Computed values

- tetragonal NaSrHgBi (P4/nmm): AMSET without the carriers' screening of phonons (r²SCAN's bands fitted to HSE06's, with spin-orbit coupling) hole mobility at 300 K (AMSET) 152 cm² V⁻¹ s⁻¹, p-type PF_max (AMSET, 300 K) 91.1 μW/(cm K²), p-type Seebeck coefficient S (10¹⁹ cm⁻³, 300 K, AMSET) 380 μV K⁻¹, figure of merit zT at 300 K and optimal hole doping, using an assumed value of κ$_{l}$ 1.13, hole mobility μ$_{h}$ at 300 K along the second-highest-mobility axis (AMSET) 118 cm² V⁻¹ s⁻¹, polar optical phonon scattering rate of holes in the pure crystal at 300 K 32.1 per ps